{"formula": "Mg2ZnAs2", "sg": "#156", "case": "temperature: 900, bands: hse06, carriers: holes, doping: 19", "xc": "AMSET without the carriers' screening of phonons (r2SCAN's bands fitted to HSE06's, with spin-orbit coupling)", "AMSET-calculated hole mobility μ_h at 900 K [cm²/(V s)]": 10, "hole drift mobility along the second-best axis at T = 900 K from AMSET [cm²/(V s)]": 7, "ratio of POP to total scattering rate for holes in the pristine crystal at T = 900 K [%]": 93, "inverse hole lifetime due to polar phonons in the impurity-free crystal at 900 K [per ps]": 251.7, "AMSET carrier mobility at a p-type doping level of 10¹⁹ cm⁻³ and T = 900 K [cm²/(V s)]": 9, "AMSET electrical conductivity at 900 K for a hole concentration of 10¹⁹ cm⁻³ [S/cm]": 15}